Computed values

monoclinic (P3N3Br6)(Br2) in Cm by r2SCAN+rVV10 → unit cell volume 786.5 Å³, number of atoms in the cell 28
cubic TlMgLaMoO6 in F-43m by GGA-PBE → unit cell volume 514.5 Å³, number of formula units Z 4
tetragonal CaMgAg4Au in I-4m2 by HSE12s → unit cell volume (Z = 2) 284.0 Å³
hexagonal SrCaNBr in P6_3mc by r2SCAN+D4 → unit cell volume 177.4 Å³, number of formula units Z 2